compound & space group & functional & formation energy [eV/atom] \\
\hline
NdNi4Sn & Cmmm & GGA-PBEsol & -0.4 \\